First-principles data

DFT-r2SCAN gives In10N2As3PSb4 [Pm] (remark: doubtful: it includes the strain energy of another functional's geometry) a formation energy referenced to the R3m phases of In5NP2Sb2 and In5NAs2Sb2 of 0.125 meV/atom.